Computed values

MgZr2Cu3 (No. 164) / PBE / decomposition energy ΔEd (compound minus competing phases) 39 meV per atom
Na2TiO3 (No. 15) / r²SCAN+rVV10 / decomposition energy ΔEd (compound minus competing phases) 34 meV per atom
(H3O)Ge2HBr2 (No. 160) / r²SCAN+rVV10 / decomposition energy ΔEd (compound minus competing phases) 72 meV per atom
Rb3(OH)3·2H2O (No. 6) / r²SCAN+rVV10 / decomposition energy ΔEd (compound minus competing phases) 12 meV per atom
Mn2FeOF5 (No. 113) / r²SCAN+U / decomposition energy ΔEd (compound minus competing phases) 27 meV per atom
Li2MnFe2O5 (No. 1) / r2SCAN / decomposition energy ΔEd (compound minus competing phases) 20 meV per atom
KSrZr2F11 (Immm) / r2SCAN / decomposition energy ΔEd (compound minus competing phases) 25 meV per atom
CrTiO3 (No. 2) / r²SCAN+rVV10 / decomposition energy ΔEd (compound minus competing phases) 24 meV per atom
Pb2GeS4 (No. 15) / r²SCAN+rVV10 / decomposition energy ΔEd (compound minus competing phases) 92 meV per atom
SnSbTe4 (No. 164) / r²SCAN+rVV10 / decomposition energy ΔEd (compound minus competing phases) 36 meV per atom / density of states at the Fermi energy 0.04 per eV per atom
HfVO3(AsO4) (R3) / r2SCAN / decomposition energy ΔEd (compound minus competing phases) 3 meV per atom
HgAs2 (P-3m1) / r²SCAN+D4 / decomposition energy ΔEd (compound minus competing phases) 24 meV per atom
CuNiO2 (C2/m) / r2SCAN / decomposition energy ΔEd (compound minus competing phases) 21 meV per atom
Pt3B2 (No. 167) / r2SCAN / decomposition energy ΔEd (compound minus competing phases) 10 meV per atom
LiCuFe2TeS3 (No. 17) / r2SCAN / decomposition energy ΔEd (compound minus competing phases) 31 meV per atom
Zr2SnO5 (P21/c) / r2SCAN / decomposition energy ΔEd (compound minus competing phases) 25 meV per atom
SrPdH2 (No. 127) / r2SCAN / decomposition energy ΔEd (compound minus competing phases) 26 meV per atom / density of states at the Fermi energy 0.10 per eV per atom
LaRh3Ge2 (P6/mmm) / r2SCAN / decomposition energy ΔEd (compound minus competing phases) 19 meV per atom
Hg2InSe3I (No. 4) / r²SCAN+rVV10 / decomposition energy ΔEd (compound minus competing phases) 23 meV per atom
HfMoTe (P4/nmm) / r²SCAN+rVV10 / decomposition energy ΔEd (compound minus competing phases) 151 meV per atom / density of states at the Fermi energy 0.26 per eV per atom
HfTi4Nb2Ga2 (No. 139) / r2SCAN / decomposition energy ΔEd (compound minus competing phases) 89 meV per atom / density of states at the Fermi energy 1.06 per eV per atom
MnFe2CoB4 (No. 6) / r2SCAN / decomposition energy ΔEd (compound minus competing phases) 33 meV per atom / density of states at the Fermi energy 0.42 per eV per atom
ZnAl2SiP4 (No. 26) / r²SCAN+rVV10 / decomposition energy ΔEd (compound minus competing phases) 8 meV per atom
Na5ZnSiP (No. 187) / LAK / decomposition energy ΔEd (compound minus competing phases) 66 meV per atom